DFT results

Crystal; Symmetry; Theory; Remark; Alloy formation enthalpy from the C2/c parent compounds NaAlSe2 and NaAlS2 [meV per atom]
Na2Al2Se3S; P1; MS2; doubtful: it includes the strain energy of another functional's geometry; 3.750